compound & space group & method & remark & result \\
\hline
CrNbMo2O10 & P4/n & r2SCAN+U & - & cell volume V 367.9 Å³; number of atoms in the cell 28 \\
ruthenium aluminum oxide Ru$_{34}$AlO$_{2}$ & P$\bar{3}$m1 & r²SCAN & - & unit-cell volume 485.1 Å³; number of formula units Z 1 \\
BaPtF4 & I4/mcm & r²SCAN & - & volume of the conventional unit cell (Z = 4) 421.7 Å³; volume per atom 17.57 Å³ \\
ZnAgCu intermetallic & I4mm & HISS+SOC & - & unit cell volume 87.52 Å³; number of atoms in the cell 6; volume per atom 14.59 Å³ \\
RuRh intermetallic & P$\bar{6}$m2 & PBEsol & - & unit cell volume 26.82 Å³; number of formula units Z 1 \\
Ag$_{2}$CdGeTeSe$_{3}$ & Cm & PBE0 & - & unit cell volume (Z = 2) 447.5 Å³ \\
calcium titanium hydride CaTiH$_{5}$ & Imma & PBEsol & - & unit-cell volume (Z = 4) 301.3 Å³; volume per atom 10.76 Å³ \\
CdSc2O4 & Fd-3m & r2SCAN+rVV10 & - & conventional cell volume (Z = 8) 722.4 Å³ \\
CdGa$_{2}$S$_{4}$ (cadmium thiogallate) & Ama2 & PBEsol & - & volume of the conventional unit cell (Z = 4) 628.8 Å³ \\
cesium gold germanide CsAu$_{3}$Ge & P4mm & r²SCAN & - & volume of the conventional unit cell (Z = 1) 126.1 Å³ \\
FeGaAl intermetallic & Pmmm & r²SCAN & doubtful & volume of the unit cell (Z = 1) 46.45 Å³; volume per atom 15.48 Å³ \\
Hg$_{5}$S$_{2}$Se$_{2}$Te & C2/m & r²SCAN & - & cell volume V 483.4 Å³; number of atoms in the cell 20 \\
radium barium palladium phosphide RaBaPd$_{2}$P$_{2}$ & P2$_{1}$ & r²SCAN & - & cell volume V 294.7 Å³; number of formula units Z 2 \\
MgMnO$_{2}$(OH)$_{2}$ & C2/c & PBE & - & cell volume V (Z = 4) 292.2 Å³ \\
lead titanium tin oxide Pb$_{2}$TiSnO$_{6}$ & P4/mmm & AM05 & - & conventional cell volume (Z = 1) 130.0 Å³ \\
Ba$_{3}$MgC$_{4}$N$_{8}$ & R$\bar{3}$m & PBEsol & - & conventional cell volume (hexagonal axes) 822.9 Å³; number of atoms in the cell 48 \\
titanium indium oxide Ti$_{3}$InO$_{6}$ & R3 & PBE & - & cell volume (hexagonal axes) 340.1 Å³; number of atoms in the cell 30 \\
LaScO$_{3}$ (lanthanum scandate) & Imma & r2SCAN+rVV10 & - & unit cell volume 263.8 Å³; number of atoms in the cell 20; volume per atom 13.19 Å³ \\
BiMnO$_{3}$ (bismuth manganite) & C2/c & r2SCAN+U & - & cell volume 499.6 Å³; number of atoms in the cell 40 \\
Cu3PSe3S & Pmn21 & r²SCAN & - & cell volume V 312.8 Å³; number of formula units Z 2 \\
LaLu5Sc2O12 & Cm & PBE & - & cell volume V 547.5 Å³; number of formula units Z 2; volume per atom 13.69 Å³ \\
VTi$_{3}$ intermetallic & Fm$\bar{3}$m & vdW-DF2 & doubtful & volume of the unit cell 272.4 Å³; number of atoms in the cell 16 \\
Ti$_{3}$S$_{4}$Te$_{2}$ & C2/m & HSE06+D3(BJ) & - & volume of the conventional unit cell (Z = 2) 377.4 Å³; volume per atom 20.97 Å³ \\
AgNi$_{4}$Sn intermetallic & F$\bar{4}$3m & GAM & - & unit-cell volume (Z = 4) 329.6 Å³; volume per atom 13.73 Å³ \\
Hf$_{6}$PtAl$_{2}$ intermetallic & P$\bar{6}$2m & vdW-DF-cx & - & cell volume V 178.7 Å³; number of formula units Z 1 \\
MgTaZn intermetallic & P4/nmm & r2SCAN+SOC & - & unit cell volume 104.4 Å³; number of formula units Z 2 \\
Hf$_{3}$Mn$_{2}$In intermetallic & Cmmm & HSE06 & doubtful: a missing or small moment may come from starting with too little spin, or none & unit cell volume 213.2 Å³; number of formula units Z 2 \\
β-V2O5 & P21/m & r²SCAN & - & cell volume 163.0 Å³; number of atoms in the cell 14; volume per atom 11.64 Å³ \\
Ta & Im-3m & MACE-MPA-0 (machine-learned potential) & - & unit-cell volume (2 atoms) 36.55 Å³ \\
scandium indium gallium nitride Sc$_{2}$InGaN$_{4}$ & Pm & r²SCAN & - & volume of the unit cell 112.0 Å³; number of atoms in the cell 8 \\
Hf$_{2}$GeO$_{6}$ & P$\bar{3}$m1 & MACE-MPA-0 (machine-learned potential) & - & conventional cell volume 93.31 Å³; number of atoms in the cell 9 \\
Nb$_{2}$V$_{2}$S$_{5}$Te$_{3}$ & Pm & r2SCAN+D3(BJ) & - & unit cell volume 265.4 Å³; number of formula units Z 1 \\